YMg2Rh in Cmcm; r²SCAN; elastic constant C44: 34.1 GPa; elastic constant C55: 54.3 GPa; elastic constant C66: 36.8 GPa
ordered Ba0.5Sr0.5B6 in Fm-3m; r²SCAN; elastic constant C11: 415 GPa; elastic constant C12: 19.6 GPa; elastic constant C44: 98.1 GPa
SrSb2F10 in Cc; r2SCAN+rVV10; elastic constant C46: -6.5 GPa
LuFeH5 in Cmcm; r²SCAN; elastic constant C44: 40.7 GPa; elastic constant C55: 50.8 GPa; elastic constant C66: 50.1 GPa